Computed values

When HgNbI6 (C2/m) is calculated with r2SCAN+rVV10, the electron effective mass m* (in-plane) is 1.4 mₑ, the electron effective mass for density of states calculations is 2.4 mₑ, the effective conduction band density of states (300 K) is 9.2e+19 cm^-3, the CB1–CB2 separation within the CBM spin channel is 0.09 eV, the hole eff. mass is 0.92 mₑ and the hole eff. mass (in-plane) is 0.67 mₑ.
When In2CrF5 (P-1) is calculated with r2SCAN+U, the electron effective mass m* (in-plane) is 1.2 mₑ, the electron effective mass for density of states calculations is 1.6 mₑ, the effective conduction band density of states (300 K) is 5e+19 cm^-3, the CB1–CB2 separation within the CBM spin channel is 0.28 eV, the ΔE from CBM to opposite-spin CBM is 0.70 eV and the hole eff. mass is 0.68 mₑ.
We ran r2SCAN+rVV10 on AgBSe2 (P-1) and found that its electron effective mass m* (in-plane) is 0.45 mₑ, its electron effective mass for density of states calculations is 0.90 mₑ, its effective conduction band density of states (300 K) is 2.1e+19 cm^-3, its ΔE to next CB is 1.62 eV, its hole eff. mass is 1.4 mₑ and its hole eff. mass (in-plane) is 1.0 mₑ.
When C7H4AgNO5 (P21/c) is calculated with r2SCAN+rVV10, the electron effective mass m* (in-plane) is 2.1 mₑ, the electron effective mass for density of states calculations is 2.1 mₑ, the effective conduction band density of states (300 K) is 7.4e+19 cm^-3, the ΔE to next CB is 0.00 eV, the hole eff. mass is 4.2 mₑ and the hole eff. mass (in-plane) is 2.9 mₑ.